formula  space group  case  method  non-dissociative NH3 adsorption energy with the RPBE functional [eV]
HfOZr  P21/c  (011) surface plane  RPBE  -0.76